At the PBEsol level, calcium copper oxychloride (No. 139) shows a cell volume V (14 atoms) of 218.7 Å³ and a volume per atom of 15.62 Å³.
According to r2SCAN+rVV10, Zr₂TlN (No. 194) has a cell volume V (Z = 2) of 140.1 Å³.
At the SevenNet-l3i5 (machine-learned potential) level, Sc3CuZn3Si2 (P-62m) shows a cell volume V of 148.0 Å³, a number of atoms in the cell of 9 and a volume per atom of 16.45 Å³.
At the r2SCAN+rVV10 level, ordered BaZr₀.₅Ti₀.₅S₃ (No. 14) shows a cell volume V of 469.6 Å³, a number of atoms in the cell of 20 and a volume per atom of 23.48 Å³.
At the r²SCAN level, MgAgZn₂ (No. 119) shows a cell volume V of 128.5 Å³ and a number of formula units Z of 2.
At the r²SCAN level, Sc₂FeCu (No. 225) shows a cell volume V (16 atoms) of 263.0 Å³.
At the PBE+D3(BJ) level, indium monotelluride (No. 160) shows a cell volume V (hexagonal axes, Z = 6) of 422.1 Å³.
At the PBEsol level, Mg₄PdZn₂ (No. 166) shows a cell volume V (hexagonal axes) of 382.7 Å³ and a number of formula units Z of 3.